Calculated properties

| crystal | symmetry | method | result | measured |
|---|---|---|---|---|
| Fr2AgBiF6 | Fm-3m | r²SCAN | energy above hull (E_hull) 0.0 meV per atom; crystallographic density D_x 6.96 g/cm^3; heat of formation with spin-orbit effects included -2.396 eV atom⁻¹ | - |
| Cs3Ca2CuCl9 | C2/m | r²SCAN+rVV10 | energy above hull (E_hull) 27 meV per atom; atomisation energy per atom 3.77 eV atom⁻¹; crystallographic density D_x 3.36 g/cm^3 | - |
| LaAlO3 | C2/c, no. 15 | r²SCAN | energy above hull (E_hull) 139 meV per atom; atomisation energy per atom 6.69 eV atom⁻¹; crystallographic density D_x 4.92 g/cm^3 | LaAlO3 (pseudocubic perovskite, R-3c): density = 6.51 g/cm³ (single crystal, 298 K) |
| RbAgRhF6 | P312, no. 149 | r²SCAN | energy above hull (E_hull) 34 meV per atom; atomisation energy per atom 3.56 eV atom⁻¹; crystallographic density D_x 4.00 g/cm^3 | - |
| InNpO4(OH)2 | P-1, no. 2 | r²SCAN | energy above hull (E_hull) 63 meV per atom; atomisation energy per atom 4.77 eV atom⁻¹; crystallographic density D_x 6.40 g/cm^3; heat of formation with spin-orbit effects included -1.954 eV atom⁻¹ | - |
| Pb4Gd3BiO14 | R-3m, no. 166 | r²SCAN | energy above hull (E_hull) 3 meV per atom; atomisation energy per atom 4.96 eV atom⁻¹; crystallographic density D_x 9.18 g/cm^3; heat of formation with spin-orbit effects included -1.922 eV atom⁻¹ | - |
| Tl2Pb3HgCl8 | R3m, no. 160 | r²SCAN+rVV10 | energy above hull (E_hull) 158 meV per atom; atomisation energy per atom 2.95 eV atom⁻¹; crystallographic density D_x 4.95 g/cm^3; heat of formation with spin-orbit effects included -1.044 eV atom⁻¹ | - |
| Co3VSe4 | R3m | r²SCAN | energy above hull (E_hull) 33 meV per atom; atomisation energy per atom 4.10 eV atom⁻¹; crystallographic density D_x 5.41 g/cm^3 | - |